Calculated properties

compound  space group  case  theory  remark  result
LaVB4  P6/mmm, no. 191  -  DFT (r2SCAN)  -  mean atomic volume 10 Å³ per atom
KRbSe2O8F2  P1  -3% biaxial strain in the (010) plane, other dimensions held  DFT (r2SCAN)  -  mean distance to the closest neighbouring atom 1.728 Å; shortest Rb nearest-neighbour distance 2.714 Å; longest Rb bond length in the first coordination shell 3.076 Å
La2CoO5  P1  -  r2SCAN+U  -  maximum spin moment within an atomic sphere 2.26 μB
Al2V4O9  P-3c1  -  DFT (r2SCAN)  -  mass density 4.69 g/cm3; energy relative to competing phases 20 meV per atom; cohesion energy 6.28 eV atom⁻¹
AlCrS3  Pnma, no. 62  at a temperature of 300 K  DFT (r2SCAN)  -  median speed of the phonons responsible for heat conduction along the hardest heat-flow direction 2.4 km s⁻¹; median τ_ph (heat carriers, lowest-κ direction) 86 ps
Li2ZrS3  C2/m, no. 12  -  DFT (r2SCAN)  -  zz component of the Zr electric-field-gradient tensor in its principal axis system -0.65 ×10²¹ V/m²; zirconium electric field gradient (EFG) asymmetry parameter 0.13; magnitude of C_Q(Zr) 2.78 MHz; frequency of the uppermost Zr NQR line 0.832 MHz
LaSi on 3C-SiC(001)  -  -  DFT (r2SCAN)  -  interfacial energy 1.73 J/m^2
Y2CuGa3  P3m1, no. 156  -  DFT (r2SCAN)  -  ω_p 2.5 eV; root-mean-square Fermi velocity 0.50 ×10⁶ m/s; D(E_F) including both spins 0.19 per eV per atom; electron-phonon coupling strength 0.18; transport electron-phonon coupling constant 0.17; energy below which phonons contribute 50% of the transport coupling constant λ_tr 16 meV
Fe6CoPt  P4/mmm, no. 123  -  DFT (PBEsol)  -  mean atomic volume 12 Å³ per atom
ScWB2  Cmcm, no. 63  isolated Cu solute atom  DFT (r2SCAN)  -  solution energy of Cu 1.13 eV; ΔH_sol(Cu) at saturation 1.28 eV; volume change per Cu solute atom -0.6 Å3; ΔH_sol(saturation) − ΔH_sol(elemental reference) 0.15 eV
MgCdHg2Te4  I-4m2  -  hybrid DFT (HSE06)  doubtful: it includes the strain energy of another functional's geometry  enthalpy of formation -0.4 eV atom⁻¹
Ti4Rh2Pd3  C2/m  -  DFT (r2SCAN)  -  bulk resistivity times mean free path along the axis where the product is largest 21.7 ×10⁻¹⁶ Ω m²; spin polarization P of the electric current -16 %
HfFePt2  P4/mmm, no. 123  -  DFT (r2SCAN)  -  CIELAB lightness L* 79; redness (a*) 1; b* (CIELAB color) 0.00; CIELAB chroma C* 1
1L MoSe2 in contact with Sn (100)  -  -  r2SCAN+rVV10 with HSE06 band edges  this method failed a lab check: a barrier's change between two contacts, against spectra  φ_Bn 0.692 eV; φ_Bp 1.113 eV
CrFe2As6  P2/m  -  DFT (r2SCAN)  -  Cr 3d orbital occupancy per atom 5.0; centre of gravity of the occupied Cr 3d states with respect to the Fermi energy -1.89 eV; Fe 3d orbital occupancy per atom 7.0; centre of gravity of the occupied Fe 3d states with respect to the Fermi energy -1.74 eV; As 4s orbital occupancy per atom 1.7; centre of gravity of the occupied As 4s states with respect to the Fermi energy -10.97 eV
ScNiCu  Cmcm, no. 63  -  DFT (r2SCAN)  -  electrical resistivity at 300 K 20 μΩ·cm